Computed values

PBEsol run on AlN (Fm-3m) finished: unit cell volume (8 atoms) = 66.67 Å³
vdW-DF3-opt2 run on MgBeZn2O4 (I-42m) finished: unit cell volume = 167.9 Å³, number of formula units Z = 2
PBEsol run on NiCoFe (P3m1) finished: unit cell volume (3 atoms) = 31.99 Å³
r2SCAN run on Sr3B2O6 (Pnnm) finished: unit cell volume = 319.9 Å³, number of formula units Z = 2
r²SCAN+rVV10 run on Bi2La4SbN2 (C2/m) finished: unit cell volume (Z = 2) = 518.0 Å³
r2SCAN run on AuPt2Ca2 (C2/c) finished: unit cell volume = 425.2 Å³, number of atoms in the cell = 20
HSEsol run on Ta2Ca2O7 (Fd-3m) finished: unit cell volume = 1111 Å³, number of formula units Z = 8, volume per atom = 12.63 Å³
r²SCAN+SOC run on Bi2Au3NaKCs (R3m) finished: unit cell volume (hexagonal axes, 24 atoms) = 748.5 Å³, volume per atom = 31.19 Å³
r²SCAN+rVV10 run on PdTeSe (P3m1) finished: unit cell volume (3 atoms) = 65.94 Å³, volume per atom = 21.98 Å³
PBEsol run on VHfS4 (P-4m2) finished: unit cell volume (6 atoms) = 108.0 Å³
SevenNet-l3i5 (machine-learned potential) run on SnLi2GeS4 (Cm) finished: unit cell volume (16 atoms) = 358.1 Å³
PBEsol run on SnSe2O6 (P21/c) finished: unit cell volume = 271.5 Å³, number of atoms in the cell = 18, volume per atom = 15.08 Å³
PBE run on AlInSb2 (P3m1) finished: unit cell volume = 401.2 Å³, number of formula units Z = 3
PBEsol run on In2LuS4 (Imma) finished: unit cell volume (28 atoms) = 671.6 Å³
PBEsol run on Li4CaAs2 (R-3m) finished: unit cell volume (hexagonal axes) = 368.5 Å³, number of formula units Z = 3
HSE06 run on RbF (R3m) finished: unit cell volume (hexagonal axes, Z = 6) = 275.6 Å³
HSE06+D3(BJ) run on InBiS (C2/m) finished: unit cell volume (12 atoms) = 328.1 Å³
MS0 run on Cs4CdBi2Cl12 (R-3m) finished: unit cell volume (hexagonal axes) = 1919 Å³, number of formula units Z = 3, volume per atom = 33.66 Å³
r²SCAN-L run on CaGeP2O8 (C2/c) finished: unit cell volume = 554.2 Å³, number of atoms in the cell = 48, volume per atom = 11.55 Å³
PBEsol run on Heusler AlVMn2 (Fm-3m) (remark: doubtful) finished: unit cell volume = 191.0 Å³, number of atoms in the cell = 16
PBE run on MgHgSe2 (P3m1) finished: unit cell volume (4 atoms) = 115.3 Å³
revTPSS run on MgGeN2 (R-3m) finished: unit cell volume (hexagonal axes) = 164.9 Å³, number of atoms in the cell = 12
r²SCAN+SOC run on Al3Ga (Cmmm) finished: unit cell volume (8 atoms) = 129.1 Å³, volume per atom = 16.14 Å³
PET-OMat-S (machine-learned potential) run on Ni4Mn4Co4Cu3Fe (I4mm) finished: unit cell volume = 370.6 Å³, number of atoms in the cell = 32, volume per atom = 11.58 Å³
PBEsol run on Ni2LaB2C (I4/mmm) finished: unit cell volume = 136.5 Å³, number of atoms in the cell = 12
r²SCANh run on SnAcRbO4 (I4mm) finished: unit cell volume = 220.1 Å³, number of atoms in the cell = 14
PBE run on Fe3Al3O8 (R-3m) finished: unit cell volume (hexagonal axes) = 422.5 Å³, number of atoms in the cell = 42
LDA run on Al2Au2SSe3 (C2) finished: unit cell volume (16 atoms) = 350.1 Å³
LDA run on NaCl-type CsF finished: unit cell volume (8 atoms) = 196.8 Å³
SevenNet-l3i5 (machine-learned potential) run on δ′-Ti2N finished: unit cell volume (12 atoms) = 153.1 Å³, volume per atom = 12.76 Å³
PET-OMat-S (machine-learned potential) run on Ga2CuLiS4 (Ama2) finished: unit cell volume (Z = 4) = 627.7 Å³
PET-OMat-S (machine-learned potential) run on D03 NiFe3 finished: unit cell volume (16 atoms) = 183.8 Å³, volume per atom = 11.48 Å³